## Sr3Ta2O8 (R-3m), +2% uniaxial strain along [1-100], other dimensions held
r2SCAN results
strain energy: 1.737 meV per atom
tension-positive uniaxial stress: 2.034 GPa

## orthorhombic Sr2MnO3 (Immm)
MS1 results
remark: doubtful: it includes the strain energy of another functional's geometry
E_form: -2.5 eV/atom

## CaFePdAs2 (I-4m2)
HSE06 results
calculated E_gap: 0.0 eV

## triclinic C18H24CdN10O6 (P-1)
r2SCAN+rVV10 results
elastic stiffness C24: -1.8 GPa
elastic stiffness C25: -0.2 GPa
elastic stiffness C26: 3.1 GPa
elastic stiffness C34: -0.6 GPa
elastic stiffness C35: 2.8 GPa
elastic stiffness C36: 4.5 GPa

## La4P3Sb (Cmmm)
r2SCAN results
bulk elastic modulus: 69 GPa

## orthorhombic TiCoSi (Pnma), dilute solid solution of phosphorus
r2SCAN results
remark: it replaces Si; with a chemical potential of -1.37 eV for the replaced atom
enthalpy of solution from the pure element: -2.44 eV

## monoclinic BaMgB2O5 (C2), +0.5% biaxial strain in the (100) plane
HSE12s results
minimum optical phonon frequency ω_min at the Γ point (imaginary modes negative): 103.1 1/cm

## a-Se0.39Sb0.31Ge0.23P0.07
r2SCAN+rVV10 results
remark: a learned potential made the glass; this method failed its lab check; its conductivities tend to be low
harmonic (Allen-Feldman) thermal conductivity at 600 K: 0.177 W/m-K